crystal, symmetry, method, result
CaZrBi, I4/mmm, r2SCAN+rVV10, cell volume V 332.5 Å³; number of formula units Z 4
Cu2CdSnSeTe3, Ama2, DFT (r2SCAN), unit-cell volume (32 atoms) 922.7 Å³
Hg4SSe2Te, P-4m2, Stillinger-Weber (force field), unit-cell volume 228.9 Å³; number of formula units Z 1
AgAlSSe, R3m, DFT-PBEsol, unit cell volume (hexagonal axes) 275.1 Å³; number of atoms in the cell 12
Ta2Ru, Fmmm, vdW-DF3-opt2, volume of the unit cell 196.6 Å³; number of formula units Z 4
AlGa3N4, Pmm2, DFT (r2SCAN), volume of the unit cell 89.04 Å³; number of formula units Z 1
NdBiSbO4I, I4/mmm, MACE-MPA-0 (machine-learned potential), volume of the unit cell (Z = 4) 603.4 Å³
Ni5AuSn2, Amm2, DFT-PBEsol, unit-cell volume 214.7 Å³; number of atoms in the cell 16